Calculated properties

Compound  Theory  Cell volume (2 atoms) [Å³]  Volume per atom [Å³]
B2 nickel monoaluminide  r2SCANh  23.28  11.64